DFT results

Crystal  Space group  Functional  Result
orthorhombic TiIrSi  #62  r²SCAN  volume of the conventional unit cell (Z = 4) 173.5 Å³; volume per atom 14.46 Å³
trigonal TlHgUCl6  #163  r2SCAN+rVV10  conventional cell volume (Z = 2) 616.1 Å³
monoclinic Cu2Ni3Se8  #12  r²SCAN  volume of the conventional unit cell 482.0 Å³; number of formula units Z 2
orthorhombic PbSn2Se3  #71  HSE06  volume of the unit cell (12 atoms) 335.2 Å³; volume per atom 27.93 Å³
orthorhombic CsTlK2S2  #31  SevenNet-l3i5 (machine-learned potential)  conventional cell volume (Z = 2) 411.7 Å³; volume per atom 34.31 Å³
cubic Nb3Zn  #223  BEEF-vdW  conventional cell volume 138.9 Å³; number of formula units Z 2
orthorhombic TaIr2  #65  r²SCAN  volume of the conventional unit cell (Z = 4) 182.6 Å³
monoclinic Ba3IrO6  #12  MACE-MPA-0 (machine-learned potential)  volume of the conventional unit cell 350.7 Å³; number of formula units Z 2
LiLa3Mg2Ag3As6  P31m  GGA-PBEsol  volume of the conventional unit cell 341.7 Å³; number of atoms in the cell 15; volume per atom 22.78 Å³
tetragonal Li2SrTaNbO7  #107  GGA-PBEsol  unit-cell volume (24 atoms) 281.7 Å³; volume per atom 11.74 Å³
cubic RbW2O6  #227  PET-OMAD-S (machine-learned potential)  cell volume 1102 Å³; number of formula units Z 8
orthorhombic CoTcO3  #70  r2SCAN+U  cell volume 878.4 Å³; number of atoms in the cell 80
hexagonal BNbC2  #186  GGA-PBEsol  cell volume (Z = 2) 80.35 Å³
cubic Mo6PtAl  #200  PET-OMAD-S (machine-learned potential)  unit cell volume 120.4 Å³; number of atoms in the cell 8; volume per atom 15.05 Å³
hexagonal SrAuBi  #194  r²SCAN  volume of the conventional unit cell 180.1 Å³; number of atoms in the cell 6; volume per atom 30.01 Å³
CaZn3O4  Amm2  MACE-MPA-0+D3(BJ) (machine-learned potential)  unit cell volume 214.4 Å³; number of atoms in the cell 16
orthorhombic Co2NbSi2  #69  PET-OMat-S (machine-learned potential)  cell volume V (20 atoms) 257.4 Å³
tetragonal KO4Cl  #121  MACE-MPA-0 (machine-learned potential)  unit-cell volume (Z = 2) 220.7 Å³
ZnVO3  Cmcm  HSE06  unit cell volume (Z = 4) 279.0 Å³; volume per atom 13.95 Å³
orthorhombic Ti3Ru3Ir2PtSn3  #44  GGA-PBEsol  unit cell volume 370.9 Å³; number of formula units Z 2
Ba3GeO5  I4/mcm  HSE06  unit-cell volume 623.2 Å³; number of atoms in the cell 36
MgSn5  R32  HISS  unit-cell volume (hexagonal axes) 465.0 Å³; number of formula units Z 3
ZrNiGe  P63mc  GGA-PBE  cell volume V (Z = 4) 200.4 Å³
tetragonal MgGa2SiN4  #121  r²SCAN  unit-cell volume (Z = 2) 175.2 Å³; volume per atom 10.95 Å³
trigonal CsCaCl3F18  #143  r²SCAN  cell volume (23 atoms) 404.1 Å³
MgCu2Zn3  P6/mmm  r²SCAN  volume of the conventional unit cell 88.40 Å³; number of formula units Z 1
KScNb2O6  P4/mmm  GGA-PBE  cell volume V 128.3 Å³; number of atoms in the cell 10; volume per atom 12.83 Å³
triclinic AuSI  #2  HSE06+D3(BJ)  cell volume 159.6 Å³; number of formula units Z 2
hexagonal PCl3  #173  r2SCAN+D3(BJ)  cell volume (Z = 2) 235.6 Å³; volume per atom 29.45 Å³
orthorhombic VB  #62  SevenNet-0 (machine-learned potential)  unit cell volume 73.33 Å³; number of formula units Z 4
orthorhombic In2Te3  #44  vdW-DF-cx  conventional cell volume 352.0 Å³; number of atoms in the cell 10
cubic HfCu  #221  GGA-PBE  unit cell volume (2 atoms) 34.16 Å³